r²SCAN gives CoPt2Zn [P4/mmm, No. 123] a formation energy per atom of -0.3 eV per atom.